Simulation summary

According to r²SCAN+D3(BJ), trigonal Zr4SnS7Se3 (P3m1, #156) has a cell volume V of 354.5 Å³ and a number of atoms in the cell of 15.

According to r²SCAN+rVV10, tetragonal Hg2GeSiP4 (I-4, #82) has a conventional cell volume of 344.0 Å³ and a number of atoms in the cell of 16.

According to DFT-PBEsol, tetragonal DyAgTe2 (P-421m, #113) has a conventional cell volume (Z = 2) of 227.2 Å³.

At the PET-OMat-S (machine-learned potential) level, tetragonal BaIr2As2 (I4/mmm, #139) shows a volume of the conventional unit cell (Z = 2) of 219.1 Å³ and a volume per atom of 21.91 Å³.

According to MACE-MPA-0 (machine-learned potential), orthorhombic Cu2GeO3 (Imm2, #44) has a conventional cell volume (Z = 2) of 149.4 Å³.

According to DFT-PBEsol, cubic AgCu2In (F-43m, #216) has a unit cell volume of 242.2 Å³, a number of atoms in the cell of 16 and a volume per atom of 15.14 Å³.

At the DFT (r2SCAN) level, BiVO4 (R3m) shows a unit-cell volume (hexagonal axes) of 277.7 Å³ and a number of atoms in the cell of 18.

At the vdW-DF2 level, ScIrGa2 (Cmcm) (remark: doubtful: it relaxed to a cell whose proportions differ from the given one's by over 8%) shows a unit-cell volume of 296.6 Å³ and a number of formula units Z of 4.

According to hybrid DFT (HSE06), monoclinic Ga4N2PSb (Cm, #8) has a conventional cell volume (Z = 2) of 308.5 Å³ and a volume per atom of 19.28 Å³.

According to r²SCAN+U, tetragonal K2VCl6 (I4/mmm, #139) has a volume of the conventional unit cell (Z = 2) of 465.5 Å³ and a volume per atom of 25.86 Å³.

At the DFT-PBE level, tetragonal SrNiSn3 (I4mm, #107) shows a unit cell volume of 252.3 Å³, a number of atoms in the cell of 10 and a volume per atom of 25.23 Å³.

At the DFT (LDA) level, tetragonal TaNb2W3 (P4/mmm, #123) shows a conventional cell volume (6 atoms) of 97.38 Å³ and a volume per atom of 16.23 Å³.

At the DFT (r2SCAN) level, tetragonal LuB4 (lutetium tetraboride) (P4/mbm, #127) shows a conventional cell volume (20 atoms) of 195.5 Å³.

According to DFT (LDA), cubic Zr6CuSn (Pm-3, #200) has a unit cell volume of 159.8 Å³, a number of atoms in the cell of 8 and a volume per atom of 19.98 Å³.

At the hybrid DFT (HSE06) level, trigonal Ir2Pt7 (P-31m, #162) shows a unit cell volume of 133.8 Å³ and a number of formula units Z of 1.

At the PBEsol+U level, tetragonal CuPS3 (P42/mnm, #136) shows a unit cell volume (20 atoms) of 410.1 Å³ and a volume per atom of 20.50 Å³.

At the hybrid DFT (HSE06) level, SrPt5 (P6/mmm) shows a unit cell volume of 111.4 Å³ and a number of atoms in the cell of 6.

According to DFT (r2SCAN), rhombohedral La3Pt2 (R-3, #148) has a volume of the unit cell (hexagonal axes) of 1258 Å³ and a number of formula units Z of 9.

At the DFT (r2SCAN) level, Ca8CoCu7Sn8 (P3m1) shows a cell volume V of 532.1 Å³ and a number of atoms in the cell of 24.

According to PET-OMAD-S (machine-learned potential), monoclinic Ru7In3 (C2/m, #12) has a unit cell volume (Z = 2) of 303.9 Å³.

According to PET-OMAD-S (machine-learned potential), trigonal Sr3Zn6As2PSb3 (P31m, #157) has a unit cell volume (Z = 1) of 355.7 Å³.

At the r²SCAN+rVV10 level, monoclinic GaAt3 (C2/m, #12) shows a cell volume of 697.6 Å³ and a number of formula units Z of 4.

At the DFT (r2SCAN) level, hexagonal Sr2PdGa3 (P-6m2, #187) shows a unit cell volume of 151.4 Å³ and a number of atoms in the cell of 6.

At the DFT (r2SCAN) level, hexagonal Zr6MnS2 (P-62m, #189) shows a volume of the unit cell of 168.0 Å³ and a number of formula units Z of 1.